DFT results

compound, symmetry, system, theory, remark, result
PdSnSe3, C2/m, T/K = 600, r²SCAN+rVV10, -, κ_ph 2.3 W/(m·K); lattice thermal conductivity κ_l in the absence of isotopic disorder 2.4 W/(m·K); phonon thermal conductivity for a grain size of 100 nm 2.0 W/(m·K); thermal diffusivity α (lattice only) 1.5 mm²/s; constant-volume heat capacity 1.55 MJ/(m³ K); heat-capacity-weighted anharmonic phonon linewidth as a percentage of frequency 2.8
ScNi3Ge2, P6/mmm, -, r²SCAN, -, density of states at the Fermi level 0.57 per eV per atom
AgZrZnSn, Pmmm, -, r²SCAN, -, formation enthalpy -0.29 eV/atom
baddeleyite (ZrO2), -, pair made of a C atom occupying an O lattice site and a Sr atom occupying a Zr lattice site, r²SCAN, the host may rearrange around C_O(+4), complex binding energy (> 0 is attractive) for C_{O}^{4+} + Sr_{Zr}^{2-} -> (C_{O}–Sr_{Zr})^{2+} 2.29 eV